Computed values

We ran r²SCAN+U and HSE06 on rhombohedral BaBi3Fe3TiO12 (R3) and found that its wavenumber of the most intense infrared band is 247 1/cm, its intensity of the strongest IR band is 4041 km/mol, its sum of infrared (IR) band intensities is 25013 km/mol and its highest LO frequency of the IR-active modes is 772 1/cm. When monoclinic PbPdSi(P2O7)2 (P21/m) is calculated with r²SCAN, the wavenumber of the most intense infrared band is 979 1/cm, the intensity of the strongest IR band is 2212 km/mol, the sum of infrared (IR) band intensities is 18581 km/mol and the highest LO frequency of the IR-active modes is 1269 1/cm. When Cu2B2SeS3 (C2) is calculated with r²SCAN, the wavenumber of the most intense infrared band is 533 1/cm, the intensity of the strongest IR band is 707 km/mol, the sum of infrared (IR) band intensities is 2444 km/mol and the highest LO frequency of the IR-active modes is 669 1/cm. When trigonal Rb2Al2Sb2O7 (P-3m1) is calculated with r²SCAN, the wavenumber of the most intense infrared band is 726 1/cm, the intensity of the strongest IR band is 4181 km/mol, the sum of infrared (IR) band intensities is 6974 km/mol and the highest LO frequency of the IR-active modes is 1028 1/cm. When triclinic C10H24CdCl2N4S2 (P-1) is calculated with r²SCAN+rVV10 and r²SCAN, the wavenumber of the most intense infrared band is 2107 1/cm, the intensity of the strongest IR band is 2419 km/mol, the sum of infrared (IR) band intensities is 10849 km/mol and the highest LO frequency of the IR-active modes is 3368 1/cm. We ran r²SCAN+rVV10 and r²SCAN on monoclinic Y4Te3S4 (C2/m) and found that its wavenumber of the most intense infrared band is 258 1/cm, its intensity of the strongest IR band is 1690 km/mol, its sum of infrared (IR) band intensities is 4905 km/mol and its highest LO frequency of the IR-active modes is 328 1/cm. When monoclinic ZnSn2F6 (P21/c) is calculated with r²SCAN, the wavenumber of the most intense infrared band is 354 1/cm, the intensity of the strongest IR band is 337 km/mol, the sum of infrared (IR) band intensities is 2429 km/mol and the highest LO frequency of the IR-active modes is 487 1/cm. We ran r²SCAN+rVV10 and r²SCAN on monoclinic CdZnSe2 (Cm) and found that its wavenumber of the most intense infrared band is 177 1/cm, its intensity of the strongest IR band is 133 km/mol, its sum of infrared (IR) band intensities is 666 km/mol and its highest LO frequency of the IR-active modes is 239 1/cm. When monoclinic Dy2W3O12 (C2/c) is calculated with r²SCAN, the wavenumber of the most intense infrared band is 663 1/cm, the intensity of the strongest IR band is 3218 km/mol, the sum of infrared (IR) band intensities is 13816 km/mol and the highest LO frequency of the IR-active modes is 975 1/cm. When triclinic Cu3(AsO4)2 (P-1) is calculated with r²SCAN and HSE06, the wavenumber of the most intense infrared band is 708 1/cm, the intensity of the strongest IR band is 1552 km/mol, the sum of infrared (IR) band intensities is 6952 km/mol and the highest LO frequency of the IR-active modes is 936 1/cm. When triclinic V(PO4)F (P-1) is calculated with r²SCAN+U and HSE06, the wavenumber of the most intense infrared band is 894 1/cm, the intensity of the strongest IR band is 2010 km/mol, the sum of infrared (IR) band intensities is 11325 km/mol and the highest LO frequency of the IR-active modes is 1241 1/cm. When orthorhombic Nd2NCl3 (Pbcn) is calculated with r²SCAN, the wavenumber of the most intense infrared band is 410 1/cm, the intensity of the strongest IR band is 1554 km/mol, the sum of infrared (IR) band intensities is 3637 km/mol and the highest LO frequency of the IR-active modes is 569 1/cm. We ran r²SCAN and HSE06 on triclinic Sm2Cu(SO4)2(TeO3)2 (P-1) and found that its wavenumber of the most intense infrared band is 1190 1/cm, its intensity of the strongest IR band is 2364 km/mol, its sum of infrared (IR) band intensities is 14692 km/mol and its highest LO frequency of the IR-active modes is 1251 1/cm. We ran r²SCAN on tetragonal Na2SrV4O12 (P4/nbm) and found that its wavenumber of the most intense infrared band is 791 1/cm, its intensity of the strongest IR band is 7577 km/mol, its sum of infrared (IR) band intensities is 13791 km/mol and its highest LO frequency of the IR-active modes is 1014 1/cm. When Ca7Mg2N6 (C2/m) is calculated with r²SCAN, the wavenumber of the most intense infrared band is 364 1/cm, the intensity of the strongest IR band is 2841 km/mol, the sum of infrared (IR) band intensities is 13881 km/mol and the highest LO frequency of the IR-active modes is 569 1/cm. When Ni2PdTiO6 (R3) is calculated with r²SCAN+U and HSE06, the wavenumber of the most intense infrared band is 473 1/cm, the intensity of the strongest IR band is 3199 km/mol, the sum of infrared (IR) band intensities is 12636 km/mol and the highest LO frequency of the IR-active modes is 736 1/cm. We ran r²SCAN+rVV10 and r²SCAN on tetragonal La5GaTe8 (I-4) and found that its wavenumber of the most intense infrared band is 106 1/cm, its intensity of the strongest IR band is 728 km/mol, its sum of infrared (IR) band intensities is 3780 km/mol and its highest LO frequency of the IR-active modes is 163 1/cm. When tetragonal CrZrNbO6 (P42nm) is calculated with r²SCAN+U and HSE06, the wavenumber of the most intense infrared band is 266 1/cm, the intensity of the strongest IR band is 3436 km/mol, the sum of infrared (IR) band intensities is 14507 km/mol and the highest LO frequency of the IR-active modes is 797 1/cm. We ran r²SCAN+rVV10 and r²SCAN on tetragonal AgMg2AlSe4 (I-42m) and found that its wavenumber of the most intense infrared band is 356 1/cm, its intensity of the strongest IR band is 686 km/mol, its sum of infrared (IR) band intensities is 2148 km/mol and its highest LO frequency of the IR-active modes is 386 1/cm. We ran r²SCAN on orthorhombic BaCaV2O7 (Pnma) and found that its wavenumber of the most intense infrared band is 774 1/cm, its intensity of the strongest IR band is 1490 km/mol, its sum of infrared (IR) band intensities is 7768 km/mol and its highest LO frequency of the IR-active modes is 1001 1/cm. When monoclinic Sn(BF4)F (Cc) is calculated with r²SCAN+rVV10 and r²SCAN, the wavenumber of the most intense infrared band is 1145 1/cm, the intensity of the strongest IR band is 604 km/mol, the sum of infrared (IR) band intensities is 3287 km/mol and the highest LO frequency of the IR-active modes is 1213 1/cm. When tetragonal SrCaCu2F8 (I-4) is calculated with r²SCAN and HSE06, the wavenumber of the most intense infrared band is 438 1/cm, the intensity of the strongest IR band is 1347 km/mol, the sum of infrared (IR) band intensities is 2808 km/mol and the highest LO frequency of the IR-active modes is 555 1/cm. When tavorite LiCo(SO4)F is calculated with r²SCAN+U and HSE06, the wavenumber of the most intense infrared band is 1145 1/cm, the intensity of the strongest IR band is 967 km/mol, the sum of infrared (IR) band intensities is 4298 km/mol and the highest LO frequency of the IR-active modes is 1245 1/cm. When orthorhombic In2S3 (Fddd) is calculated with r²SCAN, the wavenumber of the most intense infrared band is 134 1/cm, the intensity of the strongest IR band is 424 km/mol, the sum of infrared (IR) band intensities is 2557 km/mol and the highest LO frequency of the IR-active modes is 309 1/cm. When rhombohedral In6IrO12 (R-3) is calculated with r²SCAN and HSE06, the wavenumber of the most intense infrared band is 379 1/cm, the intensity of the strongest IR band is 3951 km/mol, the sum of infrared (IR) band intensities is 19325 km/mol and the highest LO frequency of the IR-active modes is 695 1/cm. We ran r²SCAN+U and HSE06 on Sr2MnSbO6 (I4/m) and found that its wavenumber of the most intense infrared band is 633 1/cm, its intensity of the strongest IR band is 3013 km/mol, its sum of infrared (IR) band intensities is 8667 km/mol and its highest LO frequency of the IR-active modes is 778 1/cm. We ran r²SCAN and PBEsol+U on tetragonal CoGa2Se4 (I-4) and found that its wavenumber of the most intense infrared band is 245 1/cm, its intensity of the strongest IR band is 396 km/mol, its sum of infrared (IR) band intensities is 1156 km/mol and its highest LO frequency of the IR-active modes is 268 1/cm. When Eu2GeS4 (P21) is calculated with r²SCAN and HSE06, the wavenumber of the most intense infrared band is 378 1/cm, the intensity of the strongest IR band is 374 km/mol, the sum of infrared (IR) band intensities is 1956 km/mol and the highest LO frequency of the IR-active modes is 419 1/cm. When BaLa4Cu5O12 (P4/m) is calculated with r²SCAN and HSE06, the wavenumber of the most intense infrared band is 294 1/cm, the intensity of the strongest IR band is 2683 km/mol, the sum of infrared (IR) band intensities is 14424 km/mol and the highest LO frequency of the IR-active modes is 668 1/cm. When tetragonal ThNBr (P4/nmm) is calculated with r²SCAN+rVV10 and r²SCAN, the wavenumber of the most intense infrared band is 366 1/cm, the intensity of the strongest IR band is 2894 km/mol, the sum of infrared (IR) band intensities is 3599 km/mol and the highest LO frequency of the IR-active modes is 630 1/cm. We ran r²SCAN+rVV10 and r²SCAN on triclinic TeSe (P1) and found that its wavenumber of the most intense infrared band is 99 1/cm, its intensity of the strongest IR band is 58.0 km/mol, its sum of infrared (IR) band intensities is 236 km/mol and its highest LO frequency of the IR-active modes is 204 1/cm. When orthorhombic CaMn2O2(PO4)2 (Fddd) is calculated with r²SCAN+U and HSE06, the wavenumber of the most intense infrared band is 471 1/cm, the intensity of the strongest IR band is 6857 km/mol, the sum of infrared (IR) band intensities is 25018 km/mol and the highest LO frequency of the IR-active modes is 1143 1/cm.